Computed values

MgGa2Se3Te in P1; DFT (PBEsol); cell volume V (7 atoms) 186.2 Å³
SiO2 in P6222; CHGNet 0.3.0 (machine-learned potential); cell volume V 126.5 Å³; number of atoms in the cell 9
KMn5O10 in P-1; r2SCAN+U; cell volume V (Z = 1) 237.8 Å³
SnGeS2 in Cm; DFT (PBEsol); cell volume V (8 atoms) 171.7 Å³
SrGa2O4 in P21/c; r2SCAN meta-GGA; cell volume V 803.6 Å³; number of formula units Z 8
Ba6IrPt in R-3; PET-OMat-S (machine-learned potential); cell volume V (hexagonal axes) 1180 Å³; number of atoms in the cell 24
Cu3Se2 in P4mm; PET-OMat-S (machine-learned potential); cell volume V (Z = 1) 85.07 Å³; volume per atom 17.01 Å³
K2PtCl6-type Rb2PbCl6; DFT (PBE); cell volume V 1179 Å³; number of atoms in the cell 36; volume per atom 32.75 Å³
TlTaO4 in I41/a; HSE06 hybrid DFT; cell volume V (24 atoms) 292.3 Å³
Al2Si2SO5 in Cm; SevenNet-l3i5 (machine-learned potential); cell volume V (20 atoms) 243.4 Å³; volume per atom 12.17 Å³
matlockite-type SrClF; DFT (PBEsol); cell volume V 115.4 Å³; number of formula units Z 2
CaCu5-type LaCu5; r2SCAN+rVV10; cell volume V 91.92 Å³; number of formula units Z 1